Calculated properties

PET-OMat-S (machine-learned potential) predicts that cubic BiSb (F$\bar{4}$3m) has a cell volume V of 365.2 Å³ and a number of formula units Z of 4.